Simulation summary

SrGe$_3$Se$_4$ (Pm)
functional: r2SCAN+rVV10
VB1–VB2 splitting: 0.16 eV

MoO$_2$IBr (Cc)
functional: r2SCAN+rVV10 shifted to the HSE06 gap
calculated blueshift of the absorption onset from the bandgap: 0.20 eV
photon energy at which the direct absorption coefficient reaches 10 μm⁻¹: 1.14 eV
direct contribution to the absorption coefficient at 589 nm: 50 per μm
theoretical maximum power conversion efficiency of a 0.5 μm thick solar cell from direct absorption: 23.8 %

YScRu4 (F-43m)
functional: DFT-r2SCAN
Y-4d N(E$_F$) per eV per Y atom: 0.23
Sc-3d N(E$_F$) per eV per Sc atom: 0.27
Ru-4d N(E$_F$) per eV per Ru atom: 1.06

C$_{10}$H$_{14}$INO$_3$ (P$\bar{1}$)
functional: r2SCAN+rVV10
E above hull: 190 meV atom⁻¹
cohesive energy E$_c$: 4.59 eV per atom
calculated density: 1.94 g/cm^3
ΔE$_f$ with SOC: -0.289 eV per atom

InCrF$_4$ (C2/m)
functional: r2SCAN+U+rVV10
on-site magnetic moment m_Cr: 2.39 Bohr magnetons

La$_2$GaAlO$_6$ (C2/m), holes in the valence band
functional: HSE06 + SOC
Seebeck coefficient S at T = 900 K and doping concentration 1e+18 cm⁻³: 868 μV K⁻¹
Seebeck coefficient S at T = 900 K and doping concentration 1e+19 cm⁻³: 670 μV K⁻¹
Seebeck coefficient S at T = 900 K and doping concentration 1e+20 cm⁻³: 472 μV K⁻¹
Seebeck coefficient S at T = 900 K and doping concentration 1e+21 cm⁻³: 275 μV K⁻¹

HfMoZn4 (F-43m)
functional: r2SCAN, intrinsic part, bands filled at 300 K
SHC for spin along the spin-current direction (r2SCAN): 0 ħ/e S/cm
r2SCAN SHC: -83 ħ/e S/cm

SrCaSn$_2$Br$_8$ (P2/m)
functional: r2SCAN + SOC
spin splitting of the valence band: 0.00 meV
linear spin-splitting coefficient for holes: 0.00 eV Å
conduction-band spin splitting: 0.00 meV
spin-splitting parameter α of the conduction band: 0.00 eV Å

yttrium(0001)/monolayer antimony telluride junction
functional: r2SCAN+rVV10
remark: the sheet didn't stay whole
unrelaxed separation energy per unit area: 3.64 J/m2
interfacial spacing: 2.41 Å
contact work function: 3.31 eV
ΔE$_{vac}$ on adding the sheet: 1.29 eV

Co$_2$Ni$_3$Rh$_2$ (C2/m)
functional: DFT-r2SCAN
EFG V$_{zz}$ (Co): -2.18 ×10²¹ V/m²
asymmetry parameter of the electric field gradient at Co: 0.49
magnitude of the Co quadrupole coupling constant: 22.2 MHz
highest-frequency Co NQR line: 4.63 MHz
EFG V$_{zz}$ (Rh): -0.66 ×10²¹ V/m²
asymmetry parameter of the electric field gradient at Rh: 0.03

YInSn (P3m1)
functional: DFT-r2SCAN
first-neighbor distance r(In–Sn): 2.86 Å
first-neighbor distance r(Y–In): 3.12 Å

indium antimonide (110) covered by yttrium fluoride (111)
functional: r2SCAN+rVV10
work of separation: 0.55 J/m2
minimum distance across the interface d$_{min}$: 2.25 Å
interfacial dipole shift: -0.64 eV

Rh$_2$VIn (P4/mmm)
functional: DFT-r2SCAN
EFG V$_{zz}$ (Rh): 1.99 ×10²¹ V/m²
asymmetry parameter of the electric field gradient at Rh: 0.88
EFG V$_{zz}$ (V): 1.64 ×10²¹ V/m²
asymmetry parameter of the electric field gradient at V: 0.76
magnitude of the V quadrupole coupling constant: 2.07 MHz
highest-frequency V NQR line: 0.416 MHz

KU$_2$Te$_6$ (Immm), +0.75% [001] uniaxial strain
functional: DFT-r2SCAN
magnetic moment per atom: 0.50 μ_B/atom

Ga$_4$P$_3$Sb (Amm2), constrained to the In$_4$P$_3$Sb lattice
functional: DFT-r2SCAN
frequency of the lowest Γ-point optical mode (negative values denote imaginary frequencies): 67.19 cm^-1

Li$_7$CrN$_4$ (P4$_2$/nmc)
functional: r2SCAN shifted to the HSE06 gap
calculated blueshift of the absorption onset from the bandgap: 1.04 eV
photon energy at which the direct absorption coefficient reaches 10 μm⁻¹: 3.26 eV
direct contribution to the absorption coefficient at 589 nm: 0.74 per μm
theoretical maximum power conversion efficiency of a 0.5 μm thick solar cell from direct absorption: 9.8 %

Fr$_2$KPuBr$_6$ (Fm$\bar{3}$m)
functional: r2SCAN+rVV10
on-site magnetic moment m_Pu: 4.78 Bohr magnetons

Li2BaTiSe4 (I-42m)
functional: r2SCAN+rVV10
magnitude of the Ba quadrupole coupling constant: 13.8 MHz
highest-frequency Ba NQR line: 6.89 MHz
EFG V$_{zz}$ (Ti): -0.31 ×10²¹ V/m²
asymmetry parameter of the electric field gradient at Ti: 0.00
magnitude of the Ti quadrupole coupling constant: 1.84 MHz
highest-frequency Ti NQR line: 0.393 MHz

FeNi$_2$RhN (P4/mmm)
functional: DFT-r2SCAN
Fe-3d N(E$_F$) per eV per Fe atom: 0.45
Ni-3d N(E$_F$) per eV per Ni atom: 0.94
Rh-4d N(E$_F$) per eV per Rh atom: 1.00
N-2p N(E$_F$) per eV per N atom: 0.26

Cs2NbBr4F2 (C2/m)
functional: r2SCAN+rVV10
maximum integrated spin magnetization within an atomic sphere: 0.41 Bohr magnetons

LaYO$_2$H$_2$ (P$\bar{4}$m2)
functional: DFT-PBEsol
static relative permittivity: 16.9

CsAlSbH (R3m)
functional: DFT-r2SCAN
remark: doubtful
orientationally averaged effective hole mass (harmonic average): 0.286 m_0

crystalline TiAlN$_2$/a-HfO$_2$ interface
functional: r2SCAN with HSE06 band edges
remark: a learned potential made the glass; doubtful
hole injection barrier: 4.447 eV

La$_2$Rh$_3$PdSn$_2$ (P3m1)
functional: DFT-r2SCAN
unscreened plasma frequency: 4.18 eV
root-mean-square Fermi velocity: 5.23 ×10⁵ m/s
ρ·λ: 15.6 ×10⁻¹⁶ Ω m²
smallest intraband plasma frequency: 3.17 eV
maximum plasma frequency: 4.61 eV
resistivity scaling figure of merit ρλ for the best axis: 13.5 ×10⁻¹⁶ Ω m²

CdHg$_4$STe$_4$ (Imm2)
functional: DFT (LDA)
frequency of the lowest Γ-point optical mode (negative values denote imaginary frequencies): 15.00 cm^-1

Sr$_3$Fe$_2$(SeO$_3$)$_6$ (R$\bar{3}$c)
functional: r2SCAN+U and HSE06
highest LO frequency of the IR-active modes: 868 cm^-1

Ni$_7$GaGe$_2$ (I4/mmm)
functional: DFT-r2SCAN
number of electrons in occupied 4s states per Ge atom: 1.5
occupied Ge 4s band centre relative to E$_F$: -9.88 eV
number of electrons in occupied 4p states per Ge atom: 3.2
occupied Ge 4p band centre relative to E$_F$: -4.28 eV

LaScPd$_2$Si$_2$ (P$\bar{3}$m1)
functional: DFT-r2SCAN
remark: metallic, and in good metals electrons carry most of the heat
K/μ: 2.00
longitudinal sound velocity: 5.41 km/s
shear-wave speed c$_s$: 2.97 km/s
mean sound speed: 3.31 km/s
Debye characteristic temperature: 367 K
minimum lattice thermal conductivity: 0.88 W/(m K)

orthorhombic CaZrO$_3$ (Pnma)
functional: r2SCANh
remark: without LO-TO splitting
highest Γ-point phonon frequency: 782 cm^-1

LaPdSi$_2$ (Cmcm)
functional: DFT-r2SCAN
ε$_2$ at 0.5 eV excluding the intraband (Drude) term: 46
ε$_2$ at 0.75 eV excluding the intraband (Drude) term: 29
ε$_2$ at 1 eV excluding the intraband (Drude) term: 24
ε$_2$ at 1.25 eV excluding the intraband (Drude) term: 21
ε$_2$ at 1.5 eV excluding the intraband (Drude) term: 19
ε$_2$ at 2 eV excluding the intraband (Drude) term: 15

Na$_2$U$_2$SiO$_8$F$_2$ (I4$_1$/amd)
functional: DFT-r2SCAN
conduction-band effective mass: 36.00 m_0

NaAg2HCl4 (Fmm2)
functional: DFT-r2SCAN
m$_e$* (DOS): 0.35 m_0
conduction band effective density of states N$_c$ at 300 K: 5.1e+18 cm⁻³
energy distance from the lowest conduction band to the next: 2.07 eV
m$_h$: 0.70 m_0
m*$_{DOS}$,h: 2.0 m_0
effective density of states for holes at T = 300 K: 7e+19 cm⁻³